Simulation summary

Sr2YAu4Ga3 (space group P-4m2) by DFT-r2SCAN => E_above_hull 92 meV/atom, atomisation energy per atom 3.67 eV atom⁻¹, total density of states (TDOS) at E_F 0.44 per eV per atom, bare Sommerfeld coefficient 10.3 mJ/(mol K²), D_calc 9.08 g/cc, SOC-corrected formation energy -0.698 eV atom⁻¹
Ti2Nb2Co (space group I4/mmm) by DFT-r2SCAN => E_above_hull 62 meV/atom, atomisation energy per atom 5.49 eV atom⁻¹, total density of states (TDOS) at E_F 0.88 per eV per atom, bare Sommerfeld coefficient 10.35 mJ/(mol K²), D_calc 7.11 g/cc
Th4SiPTe2 (space group P2/m) by r2SCAN+rVV10 => E_above_hull 2 meV/atom, atomisation energy per atom 6.18 eV atom⁻¹, total density of states (TDOS) at E_F 0.66 per eV per atom, bare Sommerfeld coefficient 12.48 mJ/(mol K²), D_calc 8.93 g/cc, SOC-corrected formation energy -1.330 eV atom⁻¹
Sr3Zn2Bi4 (space group C2/m) by r2SCAN+rVV10 => E_above_hull 25 meV/atom, atomisation energy per atom 2.86 eV atom⁻¹, total density of states (TDOS) at E_F 0.17 per eV per atom, bare Sommerfeld coefficient 3.69 mJ/(mol K²), D_calc 7.26 g/cc, SOC-corrected formation energy -0.696 eV atom⁻¹
Hf3Ga4 (space group Cmcm) by DFT-r2SCAN => E_above_hull 51 meV/atom, atomisation energy per atom 4.87 eV atom⁻¹, total density of states (TDOS) at E_F 0.43 per eV per atom, bare Sommerfeld coefficient 7.07 mJ/(mol K²), D_calc 10.82 g/cc, SOC-corrected formation energy -0.522 eV atom⁻¹
Ca2GaSnN (space group P21/m) by DFT-r2SCAN => E_above_hull 33 meV/atom, atomisation energy per atom 3.79 eV atom⁻¹, total density of states (TDOS) at E_F 0.09 per eV per atom, bare Sommerfeld coefficient 1.05 mJ/(mol K²), D_calc 4.20 g/cc, SOC-corrected formation energy -0.784 eV atom⁻¹
Y5ZnS4 (space group I4/m) by DFT-r2SCAN => E_above_hull 0.0 meV/atom, atomisation energy per atom 5.29 eV atom⁻¹, total density of states (TDOS) at E_F 0.31 per eV per atom, bare Sommerfeld coefficient 7.4 mJ/(mol K²), D_calc 4.83 g/cc
CuAgAu14 (space group Amm2) by DFT-r2SCAN => E_above_hull 19 meV/atom, atomisation energy per atom 3.42 eV atom⁻¹, total density of states (TDOS) at E_F 0.22 per eV per atom, bare Sommerfeld coefficient 8.2 mJ/(mol K²), D_calc 17.65 g/cc, SOC-corrected formation energy -0.007 eV atom⁻¹